First-principles data

crystal & space group & method & result \\
\hline
BrInSb$_2$Se$_4$ & No. 12 & DFT-r2SCAN & conventional cell volume 921.0 Å³; number of formula units Z 4; volume per atom 28.78 Å³ \\
GaGeNi$_6$ & No. 187 & r2SCAN+rVV10 & conventional cell volume (Z = 1) 87.36 Å³; volume per atom 10.92 Å³ \\